Calculated properties

| crystal | space group | theory | remark | top optical phonon [cm-1] |
|---|---|---|---|---|
| Ba3BiO6 | P21/c | r2SCAN | has imaginary modes; without LO-TO splitting | 571 |